Calculated properties

[DFT (r2SCAN)] triclinic dinickel germanide (Ni2Ge) (P-1): average volume per atom = 11.6 A^3/atom
[hybrid DFT (HSE06)] triclinic C25H27N3O4 (P1): calculated energy gap = 3.14 eV